Calculated properties

V2B (I4/mcm, no. 140) was studied in DFT-r2SCAN, where its unscreened Drude plasma energy equals 4.10 eV, its smallest eigenvalue of the unscreened plasma frequency tensor equals 3.42 eV, its lowest plasmon energy ħω_pl equals 22.90 eV, its solar-weighted absorptance of an optically thick sample equals 41 %, its luminous transmittance T_lum for a 10 nm thin film equals 16 % and its hyperbolic spectral bandwidth Δ(ħω) equals 0.00 eV.
Al11PtLa (C2/m, no. 12) was studied in DFT-r2SCAN, where its unscreened Drude plasma energy equals 5.85 eV, its smallest eigenvalue of the unscreened plasma frequency tensor equals 4.86 eV, its lowest plasmon energy ħω_pl equals 15.25 eV, its −ε1/ε2 at 633 nm equals 0.94, its solar-weighted absorptance of an optically thick sample equals 21 % and its luminous transmittance T_lum for a 10 nm thin film equals 13 %.
Within DFT-r2SCAN, AuGe (Fddd, no. 70) is found to have an unscreened Drude plasma energy of 8.13 eV, a smallest eigenvalue of the unscreened plasma frequency tensor of 7.42 eV, a lowest plasmon energy ħω_pl of 12.48 eV, a −ε1/ε2 at 633 nm of 1.1, a solar-weighted absorptance of an optically thick sample of 18 % and a luminous transmittance T_lum for a 10 nm thin film of 16 %.
Al2NiSc6 (P-62m, no. 189) was studied in DFT-r2SCAN, where its unscreened Drude plasma energy equals 2.84 eV, its smallest eigenvalue of the unscreened plasma frequency tensor equals 1.60 eV, its lowest plasmon energy ħω_pl equals 13.69 eV, its −ε1/ε2 at 633 nm equals 0.04, its solar-weighted absorptance of an optically thick sample equals 47 % and its luminous transmittance T_lum for a 10 nm thin film equals 33 %.
Within DFT-r2SCAN, AuPtNbTa (P4mm, no. 99) is found to have an unscreened Drude plasma energy of 3.56 eV, a smallest eigenvalue of the unscreened plasma frequency tensor of 2.52 eV, a lowest plasmon energy ħω_pl of 14.58 eV, a solar-weighted absorptance of an optically thick sample of 45 %, a luminous transmittance T_lum for a 10 nm thin film of 18 % and a hyperbolic spectral bandwidth Δ(ħω) of 0.00 eV.
Within DFT-r2SCAN, Ga2Cu3Ca2 (C2/m, no. 12) is found to have an unscreened Drude plasma energy of 4.15 eV, a smallest eigenvalue of the unscreened plasma frequency tensor of 2.59 eV, a lowest plasmon energy ħω_pl of 12.15 eV, a −ε1/ε2 at 633 nm of 0.62, a solar-weighted absorptance of an optically thick sample of 36 % and a luminous transmittance T_lum for a 10 nm thin film of 36 %.
Ga4Y3Ge2 (P-62m, no. 189) was studied in DFT-r2SCAN, where its unscreened Drude plasma energy equals 2.91 eV, its smallest eigenvalue of the unscreened plasma frequency tensor equals 2.42 eV, its lowest plasmon energy ħω_pl equals 14.60 eV, its −ε1/ε2 at 633 nm equals 0.20, its solar-weighted absorptance of an optically thick sample equals 38 % and its luminous transmittance T_lum for a 10 nm thin film equals 20 %.
Within DFT-r2SCAN, GaZnNb (Amm2, no. 38) is found to have an unscreened Drude plasma energy of 2.70 eV, a smallest eigenvalue of the unscreened plasma frequency tensor of 2.40 eV, a lowest plasmon energy ħω_pl of 16.61 eV, a solar-weighted absorptance of an optically thick sample of 45 %, a luminous transmittance T_lum for a 10 nm thin film of 18 % and a hyperbolic spectral bandwidth Δ(ħω) of 0.00 eV.
Within DFT-r2SCAN, Al6PtGd2Si4 (R-3m, no. 166) is found to have an unscreened Drude plasma energy of 3.80 eV, a smallest eigenvalue of the unscreened plasma frequency tensor of 1.85 eV, a lowest plasmon energy ħω_pl of 15.93 eV, a solar-weighted absorptance of an optically thick sample of 49 %, a luminous transmittance T_lum for a 10 nm thin film of 23 % and a hyperbolic spectral bandwidth Δ(ħω) of 0.00 eV.
hcp Re was studied in DFT-r2SCAN, where its unscreened Drude plasma energy equals 7.67 eV, its smallest eigenvalue of the unscreened plasma frequency tensor equals 7.01 eV, its solar-weighted absorptance of an optically thick sample equals 35 %, its luminous transmittance T_lum for a 10 nm thin film equals 18 %, its hyperbolic spectral bandwidth Δ(ħω) equals 0.00 eV and its interband ε2 averaged over 800–2500 nm equals 34.
Within DFT-r2SCAN, ScRhSb (F-43m) is found to have an unscreened Drude plasma energy of 4.38 eV, a lowest plasmon energy ħω_pl of 1.33 eV, a width of the transparency window above the plasmon of 0.20 eV, a solar-weighted absorptance of an optically thick sample of 56 %, a luminous transmittance T_lum for a 10 nm thin film of 40 % and an interband ε2 averaged over 800–2500 nm of 3.0.
Ag3YLa (Cmcm, no. 63) was studied in DFT-r2SCAN, where its unscreened Drude plasma energy equals 3.49 eV, its smallest eigenvalue of the unscreened plasma frequency tensor equals 2.98 eV, its lowest plasmon energy ħω_pl equals 10.56 eV, its −ε1/ε2 at 633 nm equals 0.73, its solar-weighted absorptance of an optically thick sample equals 34 % and its luminous transmittance T_lum for a 10 nm thin film equals 41 %.
Rh4Sb (I4/m, no. 87) was studied in DFT-r2SCAN, where its unscreened Drude plasma energy equals 3.55 eV, its smallest eigenvalue of the unscreened plasma frequency tensor equals 3.33 eV, its lowest plasmon energy ħω_pl equals 22.81 eV, its −ε1/ε2 at 633 nm equals 0.56, its solar-weighted absorptance of an optically thick sample equals 30 % and its luminous transmittance T_lum for a 10 nm thin film equals 16 %.
Within DFT-r2SCAN, Zn8Zr (I4/mmm, no. 139) is found to have an unscreened Drude plasma energy of 5.18 eV, a smallest eigenvalue of the unscreened plasma frequency tensor of 4.89 eV, a lowest plasmon energy ħω_pl of 13.41 eV, a −ε1/ε2 at 633 nm of 0.14, a solar-weighted absorptance of an optically thick sample of 35 % and a luminous transmittance T_lum for a 10 nm thin film of 15 %.
Al6Zn2Ni (P-62m, no. 189) was studied in DFT-r2SCAN, where its unscreened Drude plasma energy equals 7.27 eV, its smallest eigenvalue of the unscreened plasma frequency tensor equals 5.78 eV, its lowest plasmon energy ħω_pl equals 15.85 eV, its −ε1/ε2 at 633 nm equals 0.46, its solar-weighted absorptance of an optically thick sample equals 25 % and its luminous transmittance T_lum for a 10 nm thin film equals 8 %.
Within DFT-r2SCAN, Sc6In2ON (Fm-3m) is found to have an unscreened Drude plasma energy of 3.05 eV, a lowest plasmon energy ħω_pl of 0.67 eV, a width of the transparency window above the plasmon of 0.00 eV, a solar-weighted absorptance of an optically thick sample of 52 %, a luminous transmittance T_lum for a 10 nm thin film of 25 % and an interband ε2 averaged over 800–2500 nm of 9.5.
Au8Pd4Ca (I4/mmm, no. 139) was studied in DFT-r2SCAN, where its unscreened Drude plasma energy equals 4.89 eV, its smallest eigenvalue of the unscreened plasma frequency tensor equals 4.50 eV, its −ε1/ε2 at 633 nm equals 0.25, its solar-weighted absorptance of an optically thick sample equals 37 %, its luminous transmittance T_lum for a 10 nm thin film equals 30 % and its hyperbolic spectral bandwidth Δ(ħω) equals 0.00 eV.
Within DFT-r2SCAN, Zr4P3S (R-3m, no. 166) is found to have an unscreened Drude plasma energy of 5.02 eV, a smallest eigenvalue of the unscreened plasma frequency tensor of 3.24 eV, a lowest plasmon energy ħω_pl of 19.10 eV, a −ε1/ε2 at 633 nm of 0.55, a solar-weighted absorptance of an optically thick sample of 39 % and a luminous transmittance T_lum for a 10 nm thin film of 41 %.
Within DFT-r2SCAN, Zr6C2NSe3 (C2/m, no. 12) is found to have an unscreened Drude plasma energy of 3.45 eV, a smallest eigenvalue of the unscreened plasma frequency tensor of 1.18 eV, a lowest plasmon energy ħω_pl of 19.55 eV, a solar-weighted absorptance of an optically thick sample of 51 %, a luminous transmittance T_lum for a 10 nm thin film of 45 % and a hyperbolic spectral bandwidth Δ(ħω) of 0.07 eV.
Within DFT-r2SCAN, Pd2Mg2CaGe2 (R-3m, no. 166) is found to have an unscreened Drude plasma energy of 4.69 eV, a smallest eigenvalue of the unscreened plasma frequency tensor of 1.34 eV, a lowest plasmon energy ħω_pl of 13.98 eV, a −ε1/ε2 at 633 nm of 0.55 and a solar-weighted absorptance of an optically thick sample of 41 %.
AlSc2YO (P4/mmm, no. 123) was studied in DFT-r2SCAN, where its unscreened Drude plasma energy equals 3.83 eV, its lowest plasmon energy ħω_pl equals 9.11 eV, its solar-weighted absorptance of an optically thick sample equals 47 %, its luminous transmittance T_lum for a 10 nm thin film equals 22 %, its hyperbolic spectral bandwidth Δ(ħω) equals 0.00 eV and its interband ε2 averaged over 800–2500 nm equals 13.
Within DFT-r2SCAN, Ca3Pd7Si4 (C2/m) is found to have an unscreened Drude plasma energy of 3.12 eV, a smallest eigenvalue of the unscreened plasma frequency tensor of 2.59 eV, a lowest plasmon energy ħω_pl of 14.09 eV, a −ε1/ε2 at 633 nm of 0.27, a solar-weighted absorptance of an optically thick sample of 40 % and a luminous transmittance T_lum for a 10 nm thin film of 29 %.
Within DFT-r2SCAN, CuPt4Ca2P3 (P-4m2, no. 115) is found to have an unscreened Drude plasma energy of 4.27 eV, a smallest eigenvalue of the unscreened plasma frequency tensor of 3.23 eV, a lowest plasmon energy ħω_pl of 14.90 eV, a solar-weighted absorptance of an optically thick sample of 48 %, a luminous transmittance T_lum for a 10 nm thin film of 33 % and a hyperbolic spectral bandwidth Δ(ħω) of 0.00 eV.
Within DFT-r2SCAN, Zr2Ni2In (Cmmm) is found to have an unscreened Drude plasma energy of 4.35 eV, a smallest eigenvalue of the unscreened plasma frequency tensor of 2.98 eV, a lowest plasmon energy ħω_pl of 14.32 eV, a solar-weighted absorptance of an optically thick sample of 43 %, a luminous transmittance T_lum for a 10 nm thin film of 22 % and a hyperbolic spectral bandwidth Δ(ħω) of 0.00 eV.
Within DFT-r2SCAN, Pt8La2Si (Amm2, no. 38) is found to have an unscreened Drude plasma energy of 3.88 eV, a smallest eigenvalue of the unscreened plasma frequency tensor of 3.11 eV, a lowest plasmon energy ħω_pl of 12.59 eV, a −ε1/ε2 at 633 nm of 0.24, a solar-weighted absorptance of an optically thick sample of 39 % and a luminous transmittance T_lum for a 10 nm thin film of 21 %.
ZrPd2Se3 (P2_1/m, no. 11) was studied in r2SCAN+rVV10, where its unscreened Drude plasma energy equals 2.58 eV, its smallest eigenvalue of the unscreened plasma frequency tensor equals 1.36 eV, its lowest plasmon energy ħω_pl equals 18.29 eV, its solar-weighted absorptance of an optically thick sample equals 62 %, its luminous transmittance T_lum for a 10 nm thin film equals 50 % and its hyperbolic spectral bandwidth Δ(ħω) equals 0.00 eV.
Within DFT-r2SCAN, Cu3Ag (C2/c) is found to have an unscreened Drude plasma energy of 8.71 eV, a smallest eigenvalue of the unscreened plasma frequency tensor of 8.59 eV, a −ε1/ε2 at 633 nm of 1.7, a solar-weighted absorptance of an optically thick sample of 18 %, a luminous transmittance T_lum for a 10 nm thin film of 44 % and a hyperbolic spectral bandwidth Δ(ħω) of 0.00 eV.
Sc4PTe3 (Cmmm, no. 65) was studied in DFT-r2SCAN, where its unscreened Drude plasma energy equals 2.68 eV, its smallest eigenvalue of the unscreened plasma frequency tensor equals 2.09 eV, its lowest plasmon energy ħω_pl equals 16.87 eV, its solar-weighted absorptance of an optically thick sample equals 61 %, its luminous transmittance T_lum for a 10 nm thin film equals 51 % and its hyperbolic spectral bandwidth Δ(ħω) equals 0.00 eV.
ZnF3 (R-3c) was studied in DFT-r2SCAN, where its unscreened Drude plasma energy equals 1.63 eV, its smallest eigenvalue of the unscreened plasma frequency tensor equals 1.55 eV, its lowest plasmon energy ħω_pl equals 3.49 eV, its width of the transparency window above the plasmon equals 7.43 eV, its −ε1/ε2 at 633 nm equals 0.59 and its solar-weighted absorptance of an optically thick sample equals 51 %.
Within DFT-r2SCAN, Rh4Zr3P4 (Immm, no. 71) is found to have an unscreened Drude plasma energy of 2.16 eV, a smallest eigenvalue of the unscreened plasma frequency tensor of 1.42 eV, a lowest plasmon energy ħω_pl of 20.77 eV, a solar-weighted absorptance of an optically thick sample of 48 %, a luminous transmittance T_lum for a 10 nm thin film of 22 % and a hyperbolic spectral bandwidth Δ(ħω) of 0.00 eV.
Co3Ni (P4/mmm) was studied in DFT-r2SCAN, where its unscreened Drude plasma energy equals 7.29 eV, its smallest eigenvalue of the unscreened plasma frequency tensor equals 7.14 eV, its lowest plasmon energy ħω_pl equals 11.91 eV, its −ε1/ε2 at 633 nm equals 0.55, its solar-weighted absorptance of an optically thick sample equals 28 % and its luminous transmittance T_lum for a 10 nm thin film equals 22 %.
Pd3Y2Ge4 (Cmce, no. 64) was studied in DFT-r2SCAN, where its unscreened Drude plasma energy equals 3.42 eV, its smallest eigenvalue of the unscreened plasma frequency tensor equals 3.26 eV, its lowest plasmon energy ħω_pl equals 15.74 eV, its −ε1/ε2 at 633 nm equals 0.26, its solar-weighted absorptance of an optically thick sample equals 40 % and its luminous transmittance T_lum for a 10 nm thin film equals 26 %.